Computed values

With hybrid DFT (HSE06), we obtain for C16H34N6O4S2 (#2) a calculated E_g of 4.16 eV.
Calculations on Ti3S4 (Cmmm) with hybrid DFT (HSE06) yield a calculated E_g of 0.00 eV.
With hybrid DFT (HSE06), we obtain for C28H18N6 (#2) a calculated E_g of 0.59 eV.
With hybrid DFT (HSE06), we obtain for Li6TeS2 (#162) a calculated E_g of 3.34 eV.